DFT results

BiAl2Y6 (Immm, #71) was studied in DFT (r2SCAN), where its shortest Al–Al bond length equals 2.61 Å, its Y–Al nearest-neighbor distance equals 2.98 Å and its Y–Bi nearest-neighbor distance equals 3.28 Å.
Within DFT (r2SCAN), GaZn2Ta (P4/mmm, #123) is found to have a principal component of the electric field gradient at the tantalum site of -3.58 ×10²¹ V/m², a Ta quadrupolar asymmetry parameter ηQ of 0.00, an absolute value of eQV_zz/h at the tantalum nucleus of 275 MHz, a highest Ta NQR frequency of 58.8 MHz, a principal component of the electric field gradient at the zinc site of 6.40 ×10²¹ V/m² and a Zn quadrupolar asymmetry parameter ηQ of 0.40.